Calculations on a (110)-oriented CsCl-type YMg surface with r2SCAN meta-GGA yield a surface energy of 1.05 J/m2.
With r2SCAN meta-GGA, we obtain for Ca2CuGeSi2 in Fmmm a states at the Fermi level per eV per atom of its element (Ca 3d) of 0.14, a states at the Fermi level per eV per atom of its element (Cu 3d) of 0.032, a states at the Fermi level per eV per atom of its element (Ge 4s) of 0.002, a states at the Fermi level per eV per atom of its element (Ge 4p) of 0.10 and a states at the Fermi level per eV per atom of its element (Si 3p) of 0.14.